Computed values

Task: estimate the r²SCAN result for Ga$_{3}$InPd$_{12}$ (P4/mmm, no. 123).
Answer: Pd-4d N(E$_{F}$) per eV per Pd atom 0.80, In-5s N(E$_{F}$) per eV per In atom 0.17, In-5p N(E$_{F}$) per eV per In atom 0.16, Ga-4s N(E$_{F}$) per eV per Ga atom 0.21 and Ga-4p N(E$_{F}$) per eV per Ga atom 0.15

Q: What does r²SCAN give for Y4MgAl12 (Im-3m)?
A: The Y-4d N(E$_{F}$) per eV per Y atom is 0.65 and the Al-3p N(E$_{F}$) per eV per Al atom is 0.31.

Task: estimate the r²SCAN+rVV10 result for As$_{4}$Te$_{3}$ (R-3m, no. 166).
Answer: As-4s N(E$_{F}$) per eV per As atom 0.007, As-4p N(E$_{F}$) per eV per As atom 0.055, Te-5s N(E$_{F}$) per eV per Te atom 0.005 and Te-5p N(E$_{F}$) per eV per Te atom 0.035

Task: estimate the r²SCAN result for W$_{4}$Nb$_{5}$Ta (P4/mmm, no. 123).
Answer: Ta-5d N(E$_{F}$) per eV per Ta atom 0.98, Nb-4d N(E$_{F}$) per eV per Nb atom 0.67 and W-5d N(E$_{F}$) per eV per W atom 0.67

Q: What does r²SCAN give for La8GaSn2 (C2/m)?
A: The La-5d N(E$_{F}$) per eV per La atom is 1.07, the La-4f N(E$_{F}$) per eV per La atom is 0.11, the Ga-4s N(E$_{F}$) per eV per Ga atom is 0.019, the Ga-4p N(E$_{F}$) per eV per Ga atom is 0.27, the Sn-5s N(E$_{F}$) per eV per Sn atom is 0.021 and the Sn-5p N(E$_{F}$) per eV per Sn atom is 0.17.

Q: What does r²SCAN give for Co$_{9}$ZrLa$_{2}$ (R-3m, no. 166)?
A: The La-5d N(E$_{F}$) per eV per La atom is 0.41, the La-4f N(E$_{F}$) per eV per La atom is 0.11, the Zr-4d N(E$_{F}$) per eV per Zr atom is 0.66 and the Co-3d N(E$_{F}$) per eV per Co atom is 0.94.

Q: What does r²SCAN give for AlAgSc (P-6m2, no. 187)?
A: The Sc-3d N(E$_{F}$) per eV per Sc atom is 1.16, the Ag-4d N(E$_{F}$) per eV per Ag atom is 0.075 and the Al-3p N(E$_{F}$) per eV per Al atom is 0.37.

Q: What does r²SCAN give for InPd$_{2}$Ho$_{2}$ (P4/mbm, no. 127)?
A: The Ho-5d N(E$_{F}$) per eV per Ho atom is 0.59, the Pd-4d N(E$_{F}$) per eV per Pd atom is 0.12, the In-5s N(E$_{F}$) per eV per In atom is 0.036 and the In-5p N(E$_{F}$) per eV per In atom is 0.58.

Task: estimate the r²SCAN+rVV10 result for IrLa$_{3}$Se$_{2}$ (Fddd, no. 70).
Answer: La-5d N(E$_{F}$) per eV per La atom 0.80, La-4f N(E$_{F}$) per eV per La atom 0.072, Ir-5d N(E$_{F}$) per eV per Ir atom 0.089 and Se-4p N(E$_{F}$) per eV per Se atom 0.086

Task: estimate the r²SCAN result for Al$_{4}$Ga$_{2}$Ba$_{3}$ (P-6m2, no. 187).
Answer: Ba-5d N(E$_{F}$) per eV per Ba atom 0.42, Ga-4s N(E$_{F}$) per eV per Ga atom 0.005, Ga-4p N(E$_{F}$) per eV per Ga atom 0.50 and Al-3p N(E$_{F}$) per eV per Al atom 0.43

Q: What does r²SCAN give for YSc3Zr2N6 (C2/m)?
A: The Y-4d N(E$_{F}$) per eV per Y atom is 0.19, the Sc-3d N(E$_{F}$) per eV per Sc atom is 0.27, the Zr-4d N(E$_{F}$) per eV per Zr atom is 0.44 and the N-2p N(E$_{F}$) per eV per N atom is 0.070.

Task: estimate the r²SCAN result for Ba2Pd6P3 (P-62m).
Answer: Ba-5d N(E$_{F}$) per eV per Ba atom 0.18, Pd-4d N(E$_{F}$) per eV per Pd atom 0.19 and P-3p N(E$_{F}$) per eV per P atom 0.28

Task: estimate the r²SCAN result for GaPdIrZr (F-43m, no. 216).
Answer: Zr-4d N(E$_{F}$) per eV per Zr atom 0.54, Ir-5d N(E$_{F}$) per eV per Ir atom 0.48, Pd-4d N(E$_{F}$) per eV per Pd atom 0.35, Ga-4s N(E$_{F}$) per eV per Ga atom 0.049 and Ga-4p N(E$_{F}$) per eV per Ga atom 0.39

Q: What does r²SCAN give for CuIr$_{3}$Ca$_{2}$Ge$_{4}$ (P-4m2, no. 115)?
A: The Ca-3d N(E$_{F}$) per eV per Ca atom is 0.42, the Ir-5d N(E$_{F}$) per eV per Ir atom is 0.59, the Cu-3d N(E$_{F}$) per eV per Cu atom is 0.13, the Ge-4s N(E$_{F}$) per eV per Ge atom is 0.049 and the Ge-4p N(E$_{F}$) per eV per Ge atom is 0.43.

Q: What does r²SCAN give for Cd$_{2}$AgCs$_{3}$F$_{9}$ (P-3m1, no. 164)?
A: The Ag-4d N(E$_{F}$) per eV per Ag atom is 1.59, the Cd-4d N(E$_{F}$) per eV per Cd atom is 0.038 and the F-2p N(E$_{F}$) per eV per F atom is 0.13.

Task: estimate the r²SCAN+rVV10 result for 1T-TaSe$_{2}$.
Answer: Ta-5d N(E$_{F}$) per eV per Ta atom 1.14 and Se-4p N(E$_{F}$) per eV per Se atom 0.19

Q: What does r²SCAN give for Al$_{12}$Si (Im-3, no. 204)?
A: The Al-3p N(E$_{F}$) per eV per Al atom is 0.28 and the Si-3p N(E$_{F}$) per eV per Si atom is 0.18.

Q: What does r²SCAN give for Ni3Rh2Ir2 (C2/m)?
A: The Ni-3d N(E$_{F}$) per eV per Ni atom is 1.05, the Rh-4d N(E$_{F}$) per eV per Rh atom is 1.02 and the Ir-5d N(E$_{F}$) per eV per Ir atom is 1.08.

Q: What does r²SCAN give for Ga$_{8}$Zn$_{6}$Ag (R-3, no. 148)?
A: The Ag-4d N(E$_{F}$) per eV per Ag atom is 0.078, the Zn-3d N(E$_{F}$) per eV per Zn atom is 0.012, the Ga-4s N(E$_{F}$) per eV per Ga atom is 0.11 and the Ga-4p N(E$_{F}$) per eV per Ga atom is 0.36.

Q: What does r²SCAN give for PdRhGe$_{2}$ (Pmc2$_{1}$, no. 26)?
A: The Rh-4d N(E$_{F}$) per eV per Rh atom is 0.43, the Pd-4d N(E$_{F}$) per eV per Pd atom is 0.20, the Ge-4s N(E$_{F}$) per eV per Ge atom is 0.042 and the Ge-4p N(E$_{F}$) per eV per Ge atom is 0.22.

Task: estimate the r²SCAN result for BaPdInSn2 (I4mm).
Answer: Ba-5d N(E$_{F}$) per eV per Ba atom 0.31, Pd-4d N(E$_{F}$) per eV per Pd atom 0.17, In-5s N(E$_{F}$) per eV per In atom 0.056, In-5p N(E$_{F}$) per eV per In atom 0.31, Sn-5s N(E$_{F}$) per eV per Sn atom 0.057 and Sn-5p N(E$_{F}$) per eV per Sn atom 0.28

Q: What does r²SCAN give for Ti6CoSn2 (P-62m)?
A: The Ti-3d N(E$_{F}$) per eV per Ti atom is 0.58, the Co-3d N(E$_{F}$) per eV per Co atom is 0.43, the Sn-5s N(E$_{F}$) per eV per Sn atom is 0.007 and the Sn-5p N(E$_{F}$) per eV per Sn atom is 0.12.

Q: What does r²SCAN give for La3ZnO6 (Cmc21)?
A: The La-5d N(E$_{F}$) per eV per La atom is 0.017, the La-4f N(E$_{F}$) per eV per La atom is 0.020, the Zn-3d N(E$_{F}$) per eV per Zn atom is 0.15 and the O-2p N(E$_{F}$) per eV per O atom is 0.35.

Task: estimate the r²SCAN result for Fe$_{3}$Zr$_{2}$Sc (P4/mmm, no. 123).
Answer: Sc-3d N(E$_{F}$) per eV per Sc atom 0.44, Zr-4d N(E$_{F}$) per eV per Zr atom 0.38 and Fe-3d N(E$_{F}$) per eV per Fe atom 1.47